rock-salt ClLi [Fm-3m, cubic] by PBE+D3(BJ) → unit-cell volume 127.8 Å³, number of atoms in the cell 8
Sn5ZrCr4O15 [Cmm2] by PBE+U → unit-cell volume (50 atoms) 664.5 Å³
beta-Ge3N4 [P63/m, hexagonal] by LDA → unit-cell volume 174.4 Å³, number of formula units Z 2
Cd3Se2Te3Zn2 [R3m, rhombohedral] by PET-OMat-S (machine-learned potential) → unit-cell volume (hexagonal axes, 30 atoms) 929.4 Å³, volume per atom 30.98 Å³
alpha-quartz GeO2 by rigid-ion Morse (force field) → unit-cell volume 149.6 Å³, number of atoms in the cell 9, volume per atom 16.62 Å³
CaLaAuZn [F-43m] by r²SCAN → unit-cell volume (16 atoms) 403.8 Å³
AlCs2F6Na [Fm-3m, cubic] by LDA → unit-cell volume (Z = 4) 591.4 Å³
BaMgSr [F-43m, cubic] by rSCAN → unit-cell volume (12 atoms) 642.5 Å³, volume per atom 53.55 Å³
BiLuO4 [P21/c, monoclinic] by SevenNet-0 (machine-learned potential) → unit-cell volume (Z = 4) 333.0 Å³
NiO6Si2Sr [C2/c, monoclinic] by PET-OMat-S (machine-learned potential) → unit-cell volume (Z = 4) 473.6 Å³, volume per atom 11.84 Å³
Sc2Mn4SiGeC2 [Amm2] by r²SCAN → unit-cell volume 261.5 Å³, number of atoms in the cell 20
Hg2SeTe [P3m1, trigonal] by PET-OMat-S (machine-learned potential) → unit-cell volume 135.6 Å³, number of atoms in the cell 4